Simulation summary

Calculations on thulium on the barium site in double perovskite Ba$_2$TmNbO$_6$ with DD-RSH-CAM (remark: further charges may be stable; 4f levels left out) yield a donor level (+1/0) above E$_v$ of 4.72 eV and a donor level (+1/0) below E$_c$ of 0.90 eV. With HSE06, we obtain for a chromium dopant on a magnesium site in ordered Mg$_{0.5}$Hg$_{0.5}$Se (space group P-4m2, tetragonal) a donor level (+1/0) above E$_v$ of 0.56 eV and a donor level (+1/0) below E$_c$ of 0.95 eV. Calculations on N on O's site in GaGeO3 (space group P-31m) with r2SCAN with HSE06 band edges (remark: further charges may be stable) yield an acceptor level (0/-1) above E$_v$ of 2.07 eV and an acceptor level (0/-1) below E$_c$ of 1.86 eV. Calculations on the bismuth self-interstitial in Bi$_3$TaO$_7$ (space group P-1, triclinic) with r2SCAN with HSE06 band edges (remark: further charges may be stable) yield a transition level (+3/+1) above E$_v$ of 2.47 eV, a transition level (+3/+1) below E$_c$ of 1.26 eV, a transition level (+1/-1) above E$_v$ of 2.70 eV and a transition level (+1/-1) below E$_c$ of 1.03 eV. Calculations on a silicon dopant on an aluminum site in chalcopyrite LiAlTe$_2$ with r2SCAN+rVV10 with HSE06 band edges yield a donor level (+1/0) above E$_v$ of 1.88 eV, a donor level (+1/0) below E$_c$ of 1.20 eV, an acceptor level (0/-1) above E$_v$ of 2.09 eV and an acceptor level (0/-1) below E$_c$ of 0.99 eV. With r2SCAN with HSE06 band edges, we obtain for phosphorus on the aluminum site in ordered AlAs$_{0.5}$P$_{0.5}$ (space group P-4m2, tetragonal) a double donor level (+2/+1) above E$_v$ of 0.95 eV, a double donor level (+2/+1) below E$_c$ of 0.97 eV, a donor level (+1/0) above E$_v$ of 1.36 eV and a donor level (+1/0) below E$_c$ of 0.55 eV. Calculations on a carbon dopant on a nitrogen site in amorphous Hf$_2$Si$_2$N$_2$O$_5$ (site-averaged) with r2SCAN (remark: the same calculation in HSE06 failed its lab check in oxides; a learned potential made the glass) yield a double donor level (+2/+1) above E$_v$ of 0.80 eV, a donor level (+1/0) above E$_v$ of 0.85 eV, an acceptor level (0/-1) above E$_v$ of 1.21 eV, a transition level (+2/0) above E$_v$ of 0.83 eV, a transition level (+1/-1) above E$_v$ of 1.03 eV and a transition level (+2/-1) above E$_v$ of 0.95 eV. With DD-RSH-CAM, we obtain for a nitrogen dopant on an oxygen site in NaY(PO$_4$)F (space group C2/m, monoclinic) (crystallographic position 8j, x/a = 0.19, y/b = 0.32, z/c = 0.65) a triple donor level (+3/+2) above E$_v$ of 0.74 eV, a triple donor level (+3/+2) below E$_c$ of 9.23 eV, an acceptor level (0/-1) above E$_v$ of 4.78 eV and an acceptor level (0/-1) below E$_c$ of 5.19 eV.